compound & symmetry & method & result \\
\hline
LiSc$_{4}$Ru$_{2}$ & R-3m & DFT-PBEsol & volume of the unit cell (hexagonal axes) 385.5 Å³; number of formula units Z 3 \\
NaNb$_{3}$N$_{4}$ & P6$_{3}$/mmc & DFT (r2SCAN) & volume of the unit cell 181.1 Å³; number of formula units Z 2; volume per atom 11.32 Å³ \\
Cd$_{5}$OS$_{4}$ & I-4 & r²SCAN+rVV10 & volume of the unit cell (20 atoms) 457.6 Å³; volume per atom 22.88 Å³ \\
Sc$_{2}$O$_{3}$ & C2/m & MACE-MPA-0+D3(BJ) (machine-learned potential) & volume of the unit cell (20 atoms) 241.9 Å³ \\
W$_{2}$CrMn & Fm-3m & hybrid DFT (HSE06) & volume of the unit cell (16 atoms) 213.4 Å³; volume per atom 13.34 Å³ \\
Ba$_{2}$Pt$_{3}$AuGa$_{4}$ & P-4m2 & DFT (r2SCAN) & volume of the unit cell (10 atoms) 214.6 Å³; volume per atom 21.46 Å³ \\
MoRuN2 & P63/mmc & PET-OMat-S (machine-learned potential) & volume of the unit cell (8 atoms) 80.37 Å³; volume per atom 10.05 Å³ \\
Ba$_{2}$BiTaO$_{6}$ & R-3 & DFT-PBEsol & volume of the unit cell (hexagonal axes) 476.6 Å³; number of formula units Z 3; volume per atom 15.89 Å³ \\